Computed values

r2SCAN+U predicts that CuMn2O4 (space group P4_332) (temperature: 300) has a four-phonon contribution to the total scattering rate of heat-carrying phonons at 300 K (BTE, r2SCAN+U) of 6.4 % and a mean free path at which the normalized cumulative κph reaches 0.5 at 300 K in r²SCAN+U BTE calculations of 74.2 nm.